Computed values

We ran DFT-r2SCAN on tetragonal NbNiPt5 (P4/mmm) and found that its occupation n_4d per Nb atom is 4.1, its occupied Nb 4d band center relative to the Fermi level is -3.74 eV, its occupation n_3d per Ni atom is 8.6, its occupied Ni 3d band center relative to the Fermi level is -2.21 eV, its occupation n_5d per Pt atom is 8.9 and its occupied Pt 5d band center relative to the Fermi level is -3.60 eV. We ran DFT-r2SCAN on tetragonal LaAgZnGa2 (I-4m2) and found that its occupation n_3d per Zn atom is 9.9, its occupied Zn 3d band center relative to the Fermi level is -7.33 eV, its occupation n_4s per Ga atom is 1.2, its occupied Ga 4s band center relative to the Fermi level is -6.54 eV, its occupation n_4p per Ga atom is 2.6 and its occupied Ga 4p band center relative to the Fermi level is -2.42 eV. We ran DFT-r2SCAN on Na3Mn3CrSe8 (R-3m) and found that its occupation n_3d per Mn atom is 5.3, its occupied Mn 3d band center relative to the Fermi level is -3.56 eV, its occupation n_3d per Cr atom is 4.7, its occupied Cr 3d band center relative to the Fermi level is -2.19 eV, its occupation n_4p per Se atom is 4.8 and its occupied Se 4p band center relative to the Fermi level is -2.89 eV. We ran DFT-r2SCAN on orthorhombic Sc11Ni4In9 (Cmmm) and found that its occupation n_5p per In atom is 2.5 and its occupied In 5p band center relative to the Fermi level is -2.62 eV.